First-principles data

1. AuSnO₃ (Cmmm): r²SCAN density 9.18 g/cm³, energy above competing phases 121 meV/atom, cohesive energy 4.09 eV/atom, states at Fermi level 0.25 per eV per atom
2. Sm₂O₂(O₂) (C2/m): r²SCAN density 7.29 g/cm³, energy above competing phases -43 meV/atom
3. Be₂SnSiAs₄ (I4̄): r²SCAN density 4.68 g/cm³, energy above competing phases 14 meV/atom, cohesive energy 3.62 eV/atom
4. α-Zr(SO₄)₂: r²SCAN+rVV10 density 3.69 g/cm³, energy above competing phases -129 meV/atom, cohesive energy 5.27 eV/atom; vs experimental value: density 3.71 g/cm³ (α, single crystal, direct density measurement)
5. Hf₃S₅ (P1̄): r²SCAN+rVV10 density 7.05 g/cm³, energy above competing phases 4 meV/atom, cohesive energy 6.22 eV/atom, states at Fermi level 0.32 per eV per atom
6. Si₃₈As₂₉Se₃₃ glass (at.%): r²SCAN+rVV10 (remark: a learned potential made the glass) density 3.58 g/cm³
7. CaAl2Ge2 (Pnma): r²SCAN density 3.65 g/cm³, energy above competing phases 103 meV/atom, cohesive energy 3.78 eV/atom, states at Fermi level 0.05 per eV per atom
8. IrPtCuGa (F4̄3m): r²SCAN density 15.92 g/cm³, mean distance to the nearest neighbour 2.603 Å, lattice constant a 6.011 Å, mean distance from the Pt site to its 8 nearest neighbours 2.603 Å
9. Ca₂CuTeO₆ (P2₁/c): r²SCAN (remark: elastically unstable) density 5.19 g/cm³
10. Zn₂AlO₂(AsO₄) (Pma2): r²SCAN+rVV10 density 5.23 g/cm³, energy above competing phases 28 meV/atom, cohesive energy 4.75 eV/atom
11. Ba3Sr3InGa2 (P-62m): r²SCAN density 4.22 g/cm³
12. glassy Zr₆₁Ni₂₉B₁₀ (at.%): r²SCAN (remark: a learned potential made the glass) density 6.918 g/cm³, mean coordination 11.923, mean bond length 2.923 Å, formation energy -0.229 eV/atom